1. Y5Pd4Cu (P4/mmm): r2SCAN enthalpy of formation -0.8 eV/atom
2. Ti5Cu3Pt2 (P3m1): PET-OMat-S (machine-learned potential) enthalpy of formation -0.1 eV/atom
3. Mg2IrCu (Fm-3m): r2SCAN enthalpy of formation -0.3 eV/atom
4. Sc2Rh5CuB2 (P4/mbm): r2SCAN enthalpy of formation -0.8 eV/atom
5. ScAt3 (Cmcm): HSE06+D3(BJ) enthalpy of formation -1.4 eV/atom
6. ordered NaSrZn0.5Hg0.5Bi (P-4m2), (3+3) SL: PBEsol enthalpy of formation -0.5 eV/atom
7. Y3Ga2PbGe (Cm): PET-OMAD-S (machine-learned potential) enthalpy of formation -0.7 eV/atom
8. AgMgCr2O8 (C2/m): r2SCAN enthalpy of formation -1.7 eV/atom
9. Na3SbTe4 (Cmmm): WC (remark: doubtful: it includes the strain energy of another functional's geometry) enthalpy of formation -0.5 eV/atom
10. Y2ZnRuO6 (P21/m): r2SCAN enthalpy of formation -2.6 eV/atom
11. SrSbF7 (P-1): r2SCAN enthalpy of formation -3.1 eV/atom
12. AgCuIn2Te4 (I-4): r2SCAN enthalpy of formation -0.4 eV/atom
13. Mg2CdBr6·12H2O (R-3): r²SCAN+rVV10 enthalpy of formation -1.2 eV/atom
14. millerite (nickel sulphide): r2SCAN enthalpy of formation -0.5 eV/atom [observed: formation enthalpy = -0.43993 eV/atom (millerite, 298.15 K)]
15. RbYZnS3 (Cmcm): r²SCAN+rVV10 enthalpy of formation -1.8 eV/atom
16. Sc3Cu4Zn2 (C2/m): r2SCAN enthalpy of formation -0.2 eV/atom